Calculated properties

compound & space group & theory & result \\
\hline
Sc$_2$FeAl$_4$Ga$_2$ & I4/mmm & r²SCAN & unit cell volume 308.9 Å³; number of atoms in the cell 18 \\
LaPtAs & I4$_1$md & r²SCAN & cell volume (12 atoms) 272.9 Å³ \\